At the DFT-r2SCAN level, CuO₉Se₃Sr₂ (#2) shows a unit-cell volume (30 atoms) of 448.8 Å³.

At the DFT-PBE level, W2IrAg (Pmm2) shows a unit-cell volume (Z = 1) of 62.73 Å³.

At the r²SCAN+rVV10 level, Ga2AtBr (C2/m) shows a unit-cell volume of 559.5 Å³, a number of formula units Z of 4 and a volume per atom of 34.97 Å³.

According to DFT-r2SCAN, F₄SrZn (#36) has a unit-cell volume (24 atoms) of 328.1 Å³.

At the DFT-PBEsol level, CoIn₆ (#123) shows a unit-cell volume of 157.6 Å³ and a number of formula units Z of 1.

At the SevenNet-0 (machine-learned potential) level, Ge₂PbS₂Se₂Sn (#1) shows a unit-cell volume (8 atoms) of 209.2 Å³.

According to r²SCAN+rVV10, In₂Mg₂S₅ (#156) has a unit-cell volume of 200.4 Å³ and a number of formula units Z of 1.

According to r²SCAN+rVV10, Ga₂Ir₃S₂ (#166) has a unit-cell volume (hexagonal axes) of 334.7 Å³ and a number of formula units Z of 3.

According to PET-OMAD-S (machine-learned potential), TaTi₂W₅ (#12) has a unit-cell volume of 253.1 Å³, a number of atoms in the cell of 16 and a volume per atom of 15.82 Å³.

At the DFT-PBEsol level, AgLiSe (#31) shows a unit-cell volume of 116.6 Å³, a number of formula units Z of 2 and a volume per atom of 19.43 Å³.

According to DFT-r2SCAN, Ga2S3 (R-3c) has a unit-cell volume (hexagonal axes, Z = 6) of 545.4 Å³.

At the MACE-MPA-0 (machine-learned potential) level, Pt4Pd (C2/m) shows a unit-cell volume of 156.1 Å³, a number of formula units Z of 2 and a volume per atom of 15.61 Å³.

According to DFT-r2SCAN, Al₁₅Co₁₂Li₈Na (#65) has a unit-cell volume of 982.8 Å³ and a number of formula units Z of 2.

According to DFT (LDA), MgCd3O4 (P3m1) has a unit-cell volume of 117.7 Å³, a number of formula units Z of 1 and a volume per atom of 14.71 Å³.

According to r²SCAN+rVV10, Au₂F₈Sr (#82) has a unit-cell volume (Z = 4) of 641.1 Å³.

According to DFT-PBEsol, ScGaN2 (P3m1) has a unit-cell volume of 51.15 Å³ and a number of atoms in the cell of 4.

According to MACE-MPA-0 (machine-learned potential), CaK₂Te₄Zn₂ (#12) has a unit-cell volume (18 atoms) of 615.5 Å³ and a volume per atom of 34.20 Å³.

At the r²SCAN+rVV10 level, Cd₄Cl₅P (#12) shows a unit-cell volume (Z = 2) of 470.6 Å³ and a volume per atom of 23.53 Å³.

According to PET-OMat-S (machine-learned potential), Ta (Pm-3n) has a unit-cell volume of 148.8 Å³ and a number of atoms in the cell of 8.

At the DFT-r2SCAN level, gadolinium sulfofluoride (GdSF) (#129) shows a unit-cell volume of 100.9 Å³ and a number of atoms in the cell of 6.

According to DFT-r2SCAN, Co₃Cr₃Se₈ (#166) has a unit-cell volume (hexagonal axes, 42 atoms) of 831.2 Å³.

At the DFT-r2SCAN level, PdAu7 (I4/mmm) shows a unit-cell volume (16 atoms) of 274.7 Å³ and a volume per atom of 17.17 Å³.

At the DFT-PBEsol level, O₆Pt₃Zn (#65) shows a unit-cell volume of 223.1 Å³ and a number of atoms in the cell of 20.

According to DFT-r2SCAN, NNbTi (#129) has a unit-cell volume (Z = 2) of 78.00 Å³ and a volume per atom of 13.00 Å³.

At the DFT-r2SCAN level, In₄Mg₅Zn₂ (#55) shows a unit-cell volume (Z = 2) of 464.6 Å³ and a volume per atom of 21.12 Å³.

According to DFT-PBEsol, AuCuLi₂Te₂ (#187) has a unit-cell volume (Z = 1) of 128.2 Å³.

According to DFT-r2SCAN, BaCu₃O₄ (#65) has a unit-cell volume (16 atoms) of 239.3 Å³.

According to MACE-MPA-0 (machine-learned potential), ordered NbAs₀.₅P₀.₅ (#187) has a unit-cell volume (4 atoms) of 65.48 Å³.

At the PET-OMat-S (machine-learned potential) level, AgCu₃Pb₂S₄Se₂ (#1) shows a unit-cell volume of 284.1 Å³ and a number of formula units Z of 1.

At the DFT-r2SCAN level, wurtzite zinc(II) sulfide shows a unit-cell volume of 78.36 Å³ and a number of formula units Z of 2.

According to DFT-PBEsol, AlLaLuO₆Sc (#146) has a unit-cell volume (hexagonal axes, 30 atoms) of 378.5 Å³.

At the DFT-r2SCAN level, Na₂O₆Sc₂Tc (#12) shows a unit-cell volume (Z = 2) of 275.9 Å³.